Calculated properties

- Hf$_4$ZrGa (C2/m, No. 12): r2SCAN ħω_p 3.09 eV, √⟨v_F²⟩ 3.04 ×10⁵ m/s, resistivity–mean free path product (ρλ) 16.9 ×10⁻¹⁶ Ω m², smallest principal plasma frequency 2.81 eV, highest plasma frequency ω$_p$ in any direction 3.56 eV, figure of merit ρλ along the optimal transport axis 12.9 ×10⁻¹⁶ Ω m²